DFT results

[PBEsol] WSiAs (#129): lowest q = 0 optical phonon frequency ν_opt (minus sign if imaginary) = 115.0 cm-1